Crystal, Symmetry, Case, Theory, Result
ScSb5Se3Te6, Cm, "atomically thin sheet, 2 layers thick", HSE06+D3, cleaving energy 0.28 J m⁻²
Au3In(010), Pmmn, "outermost layer a half-occupied layer of Au, subsurface AuIn", DFT (r2SCAN), electron work function 4.72 eV